Calculated properties

Formula  Space group  Theory  Result
Sc2CoCuC  P4/mmm  DFT-r2SCAN  electric field gradient Vzz at C -2.36 ×10²¹ V/m²; η of the EFG at C 0.00
La6Mg23As  #225  DFT-r2SCAN  electron-phonon coupling parameter λep 0.44; relative contribution of the three lowest phonon branches to λ 25 %; superconducting transition temperature 0.40 K; superconducting Tc from anisotropic theory 0.40 K; Tc^McMillan 0.50 K; Tc^AD 0.51 K